Simulation summary

[a learned potential, harmonic, at constant volume, on a structure that the potential relaxed and DFT didn't] ZrI2 in P6_3/mmc, #194: harmonic phonon heat capacity at 298 K calculated with a machine-learned potential = 71.7 J/(mol K)
[PET-MAD, harmonic, at constant volume, on a structure that the potential relaxed and DFT didn't] Al2MoSe4 in R-3, #148: harmonic phonon heat capacity at 298 K calculated with a machine-learned potential = 158.9 J/(mol K)
[PET-MAD, harmonic, at constant volume, on a structure that the potential relaxed and DFT didn't] Y3S5 in P21: harmonic phonon heat capacity at 298 K calculated with a machine-learned potential = 183.2 J/(mol K)
[a learned potential, harmonic, at constant volume, without any electrons' part, on a structure that the potential relaxed and DFT didn't] Sn2Nb2O7 in C2/m: harmonic phonon heat capacity at 298 K calculated with a machine-learned potential = 218 J/(mol K)
[a learned potential, harmonic, at constant volume, on a structure that the potential relaxed and DFT didn't] Rb2PbO3 in Cmc2_1, #36: harmonic phonon heat capacity at 298 K calculated with a machine-learned potential = 131.4 J/(mol K)
[PET-OMat, harmonic, at constant volume, on a structure that the potential relaxed and DFT didn't] NiTi2V2N3 in P21/m: harmonic phonon heat capacity at 298 K calculated with a machine-learned potential = 156.8 J/(mol K)
[a learned potential, harmonic, at constant volume, without any electrons' part, on a structure that the potential relaxed and DFT didn't] HgSe in F-43m, #216: harmonic phonon heat capacity at 298 K calculated with a machine-learned potential = 48.4 J/(mol K); vs measured: heat capacity 49.8 J/(mol K) (300 K)
[PET-MAD, harmonic, at constant volume, on a structure that the potential relaxed and DFT didn't] Li5N in C2/c, #15: harmonic phonon heat capacity at 298 K calculated with a machine-learned potential = 117.0 J/(mol K)